First-principles data

Formula & Symmetry & Case & Method & Intragrain lattice thermal conductivity along a for a grain size of 100 nm [W m-1 K-1] & Grain-interior phonon thermal conductivity parallel to b at 100 nm grain size [W m-1 K-1] & Lattice thermal conductivity along the c axis within a single 100 nm grain [W m-1 K-1] \\
\hline
SiTe2 (silicon ditelluride) & P21/c, monoclinic & temperature: 600 K & r2SCAN+rVV10 & 0.28 & 0.72 & 0.86 \\
Ca2MoO4 & Pbca & at 600 K & r2SCAN+U & 2.9 & 2.8 & 2.5 \\
NaLa2TaO6 & P21/c & at 300 K & r2SCAN & 1.8 & 1.6 & 1.5 \\
Ho2O2Se & P-3m1 & at 300 K & r2SCAN & 11 & 11 & 6.3 \\
CaZnOS (calcium zinc oxysulfide) & P63mc, hexagonal & temperature: 300 K & r2SCAN & 5.5 & 5.5 & 3.2 \\
MgTeO4 & P21/c & at 300 K & r2SCAN & 8.0 & 11 & 15 \\
phenakite-type lithium selenate & - & temperature: 300 K & r2SCAN & 2.3 & 2.3 & 3.9 \\
Al1 Br1 Po1 & P21/c, monoclinic & temperature: 300 K & r2SCAN+rVV10 & 0.39 & 1.3 & 0.87 \\
Ag1 Pt2 Se3 & P-3m1, trigonal & temperature: 600 K & r2SCAN & 1.1 & 1.1 & 0.30 \\
As4 Ge1 Si2 & I-42m, tetragonal & temperature: 600 K & r2SCAN & 4.8 & 4.8 & 3.9 \\
Ba3 Ir1 La1 O6 & R-3c, rhombohedral & temperature: 300 K & r2SCAN & 2.6 & 2.6 & 3.9 \\
MnV2O6 (manganese(II) metavanadate) & C2/c, monoclinic & temperature: 600 K & r2SCAN+U & 1.3 & 1.3 & 2.0 \\
Ca1 Mn1 Sn1 & P4/nmm, tetragonal & temperature: 600 K & r2SCAN & 1.9 & 1.9 & 1.2 \\
Ag1 Ba2 O6 Sb1 & I4/m, tetragonal & temperature: 300 K & r2SCAN & 2.1 & 2.1 & 0.97 \\
Ga4SiO8 & C2/m & at 600 K & r2SCAN & 2.9 & 6.5 & 3.4 \\
Mg4CdS5 & I-4m2 & at 600 K & r2SCAN & 5.1 & 5.1 & 1.2 \\
Lu2NiMnO6 & P21/c & at 600 K & r2SCAN+U & 2.5 & 2.6 & 2.4 \\
defect chalcopyrite zinc gallium telluride & I-4, tetragonal & temperature: 300 K & r2SCAN+rVV10 & 2.9 & 2.9 & 3.2 \\
beta-HfNBr & R-3m & at 300 K & r2SCAN+rVV10 & 13 & 13 & 0.68 \\
Mg1 N4 W1 Zn2 & I-42m, tetragonal & temperature: 600 K & r2SCAN & 8.4 & 8.4 & 8.8 \\
As1 Ca1 Mg1 P1 Sr1 & Cmc21, orthorhombic & temperature: 300 K & r2SCAN+rVV10 & 3.2 & 1.6 & 2.1 \\
Ge1 S6 Si2 & C2/c, monoclinic & temperature: 300 K & r2SCAN & 2.3 & 2.1 & 1.8 \\
Ca3 Se1 Te2 & Immm, orthorhombic & temperature: 600 K & r2SCAN+rVV10 & 2.1 & 2.6 & 1.9 \\
Ag1 Se3 Th1 Tl1 & Cmcm, orthorhombic & temperature: 300 K & r2SCAN+rVV10 & 0.73 & 0.22 & 0.60 \\
Mn1 O5 Ti2 & C2/c, monoclinic & temperature: 600 K & r2SCAN+U & 2.8 & 2.6 & 3.2 \\
ordered Ba0.25Sr0.25Ca0.5Se & P2/m, monoclinic & temperature: 300 K & r2SCAN+rVV10 & 3.3 & 3.8 & 3.2 \\
Cu1 La3 O6 & P2/m, monoclinic & temperature: 600 K & r2SCAN & 2.5 & 2.7 & 2.3 \\
GaSe (gallium(II) selenide) & C2/m, monoclinic & temperature: 600 K & r2SCAN+rVV10 & 0.89 & 5.0 & 1.2 \\
O7 Re1 Tb3 & Amm2, orthorhombic & temperature: 300 K & r2SCAN & 2.6 & 2.1 & 2.2 \\
Sr3RuO6 & R-3 & at 600 K & r2SCAN & 2.1 & 2.1 & 1.7 \\
Co1 Ge1 In2 O6 & R3, rhombohedral & temperature: 300 K & r2SCAN+U & 5.4 & 5.4 & 4.9 \\
Bi1 Hf2 In1 Pt2 & I-42d, tetragonal & temperature: 600 K & r2SCAN & 2.9 & 2.9 & 2.6 \\